Ir7Cu in No. 225 was studied in DFT (r2SCAN), where its E_above_hull equals 79 meV per atom, its E_coh equals 6.64 eV atom⁻¹, its density of states at the Fermi level equals 1.18 per eV per atom, its γ_band equals 22.24 mJ/(mol K²), its crystal density equals 20.91 g cm⁻³ and its heat of formation with spin-orbit effects included equals 0.063 eV atom⁻¹.